Formula, Symmetry, Theory, Mg–P nearest-neighbor distance [Å], Ce–P nearest-neighbor distance [Å]
CeMg2P2, P-3m1, r2SCAN, 2.56, 3.05